Simulation summary

[MS2] Mn2Nb Laves phase: unit cell volume = 161.8 Å³, number of atoms in the cell = 12
[DFT-LDA] Pb4S7SeZn4 [Cm]: cell volume (32 atoms) = 729.5 Å³, volume per atom = 22.80 Å³
[DFT (PBEsol)] KO2V [C2/m]: cell volume V = 94.19 Å³, number of formula units Z = 2
[r2SCAN+rVV10] Li7MgTe2 [R3m]: cell volume V (hexagonal axes, Z = 3) = 620.4 Å³, volume per atom = 20.68 Å³
[MS2] GaIrLi2 [F-43m]: cell volume V (16 atoms) = 208.9 Å³
[DFT (PBEsol)] Al3CuPt [P3m1]: cell volume (Z = 1) = 76.75 Å³
[r2SCAN+rVV10] K3TlCe2S6 [C2/m]: cell volume V = 665.0 Å³, number of formula units Z = 2
[DFT (PBEsol)] Ba7S2Y3 [Cmmm]: cell volume = 1052 Å³, number of formula units Z = 2
[rev-vdW-DF2] AsSb5 [Cm]: cell volume = 371.2 Å³, number of formula units Z = 2, volume per atom = 30.93 Å³
[r2SCAN meta-GGA] AuGaP4 [C2221]: unit cell volume = 976.3 Å³, number of atoms in the cell = 48, volume per atom = 20.34 Å³
[r2SCAN+D3(BJ)] C6H12N3OP [R3m]: conventional cell volume (hexagonal axes) = 532.3 Å³, number of atoms in the cell = 69
[PBE+D3(BJ)] 3R-S2Ta [R3m]: unit cell volume (hexagonal axes) = 168.5 Å³, number of formula units Z = 3